First-principles data

1. dicobalt trisulfide (Co2S3) (R-3): r2SCAN meta-GGA energy above hull 55 meV/atom, cohesive energy 4.12 eV/atom, states at Fermi level 0.38 per eV per atom, unenhanced Sommerfeld coefficient 4.50 mJ/(mol K²), density 4.79 g/cm³; vs expt.: Co2S3 (cubic): density = 4.8 g/cm³ (298 K)
2. Mg1 Pd2 Sr1 Zn2 (P-3m1): r2SCAN meta-GGA energy above hull 17 meV/atom, cohesive energy 2.99 eV/atom, states at Fermi level 0.39 per eV per atom, unenhanced Sommerfeld coefficient 5.58 mJ/(mol K²), density 6.25 g/cm³
3. Au1 Bi1 Se1 (P3m1): r²SCAN+rVV10 energy above hull 93 meV/atom, cohesive energy 3.17 eV/atom, states at Fermi level 0.28 per eV per atom, unenhanced Sommerfeld coefficient 1.98 mJ/(mol K²), density 11.14 g/cm³, formation energy with spin-orbit coupling -0.112 eV/atom
4. Mn2 Ni1 Se3 (P2_1/m): r²SCAN+rVV10 energy above hull 104 meV/atom, cohesive energy 3.96 eV/atom, states at Fermi level 0.37 per eV per atom, unenhanced Sommerfeld coefficient 5.16 mJ/(mol K²), density 5.81 g/cm³
5. As2 Bi1 La6 Te3 (C2/m): r²SCAN+rVV10 energy above hull 13 meV/atom, cohesive energy 5.25 eV/atom, states at Fermi level 0.41 per eV per atom, unenhanced Sommerfeld coefficient 11.6 mJ/(mol K²), density 6.66 g/cm³, formation energy with spin-orbit coupling -1.786 eV/atom
6. Mo1 Ni1 Si1 (P2_1/m): r2SCAN meta-GGA energy above hull 59 meV/atom, cohesive energy 5.44 eV/atom, states at Fermi level 0.73 per eV per atom, unenhanced Sommerfeld coefficient 5.16 mJ/(mol K²), density 8.04 g/cm³
7. Fe2RhPd2 (C2/m): r2SCAN meta-GGA energy above hull 87 meV/atom, cohesive energy 4.70 eV/atom, states at Fermi level 0.59 per eV per atom, unenhanced Sommerfeld coefficient 6.95 mJ/(mol K²), density 10.25 g/cm³
8. Cu1 Ge2 Mg2 (C2/m): r2SCAN meta-GGA energy above hull 72 meV/atom, cohesive energy 3.17 eV/atom, states at Fermi level 0.24 per eV per atom, unenhanced Sommerfeld coefficient 2.85 mJ/(mol K²), density 4.87 g/cm³
9. B2 N3 Ni2 Zr3 (I4/mmm): r2SCAN meta-GGA energy above hull 51 meV/atom, cohesive energy 6.60 eV/atom, states at Fermi level 0.28 per eV per atom, unenhanced Sommerfeld coefficient 6.7 mJ/(mol K²), density 7.10 g/cm³
10. As1 Mn1 O6 Rh1 (P-31c): r²SCAN+U energy above hull 93 meV/atom, states at Fermi level 0.41 per eV per atom, unenhanced Sommerfeld coefficient 8.73 mJ/(mol K²), density 5.92 g/cm³
11. Al2 Fe1 Zr6 (P-62m): r2SCAN meta-GGA energy above hull 40 meV/atom, cohesive energy 5.38 eV/atom, states at Fermi level 0.98 per eV per atom, unenhanced Sommerfeld coefficient 20.79 mJ/(mol K²), density 5.98 g/cm³
12. Ba1 Ca1 Mg1 (I4mm): r2SCAN meta-GGA energy above hull 40 meV/atom, cohesive energy 1.97 eV/atom, states at Fermi level 0.83 per eV per atom, unenhanced Sommerfeld coefficient 5.88 mJ/(mol K²), density 2.63 g/cm³